DFT results

compound, space group, method, remark, result
cobalt metal (Co), Fm-3m, PBE, -, cell volume (4 atoms) 43.44 Å³
Sr2LuPO6, Fm-3m, r2SCAN, -, cell volume (Z = 4) 469.6 Å³
TiRh3Zn2, P4/nmm, r2SCAN, -, cell volume 163.6 Å³; number of atoms in the cell 12
TiGeSi, C2/c, PET-OMat-S (machine-learned potential), -, cell volume (12 atoms) 181.9 Å³
V2MoW, Pmmm, HSEsol, -, cell volume 56.13 Å³; number of atoms in the cell 4
fcc elemental antimony, -, PBEsol, -, cell volume 105.0 Å³; number of atoms in the cell 4
RhCoCuAl, F-43m, PBEsol, -, cell volume 193.2 Å³; number of atoms in the cell 16
MnCu3As2, Pmma, r2SCAN, -, cell volume 184.9 Å³; number of formula units Z 2; volume per atom 15.41 Å³
SnCSi6, R3m, GFN1-xTB (tight binding), -, "cell volume (hexagonal axes, Z = 3) 474.4 Å³"
Ba2AgO4, I4/mmm, r2SCAN, -, cell volume (Z = 2) 225.9 Å³
CuSn2GaO4, C2/m, HSE06, -, cell volume (Z = 2) 230.2 Å³
zirconium(IV) selenide (ZrSe2), Pca21, PBE+D3(BJ), -, cell volume 270.8 Å³; number of formula units Z 4
TaNb3Co2Si4, Pmm2, r2SCAN, -, cell volume (10 atoms) 139.8 Å³; volume per atom 13.98 Å³
Fe5Ir7, Cmmm, PET-OMat-S (machine-learned potential), not the ground state, cell volume 309.2 Å³; number of atoms in the cell 24; volume per atom 12.88 Å³
Sc2MgHf, Pmm2, r2SCAN+rVV10, -, cell volume (4 atoms) 93.08 Å³
WTi2SnS8, C2/m, PBE, -, cell volume 513.1 Å³; number of formula units Z 2
Y3PdCu2, P4/mmm, r2SCAN, -, cell volume 126.2 Å³; number of atoms in the cell 6; volume per atom 21.03 Å³
HfTaS3Se, Pm, r2SCAN+D3(BJ), -, cell volume 128.5 Å³; number of atoms in the cell 6; volume per atom 21.41 Å³
Sr3ZrTi2O9, P-3m1, MACE-MPA-0+D3(BJ) (machine-learned potential), -, cell volume (Z = 1) 192.3 Å³
MnSn, P6/mmm, r2SCAN, -, cell volume (6 atoms) 113.8 Å³
RbCr3O8, C2/m, r2SCAN+U, -, cell volume (Z = 2) 374.4 Å³
TiCrPt6, P4/mmm, r2SCAN, -, cell volume 119.7 Å³; number of formula units Z 1
K2MnGeF6, R-3, PET-OMat-S (machine-learned potential), -, cell volume (hexagonal axes) 488.6 Å³; number of atoms in the cell 30
HfNiSi2, Pmn21, HSE06, -, cell volume (Z = 2) 111.9 Å³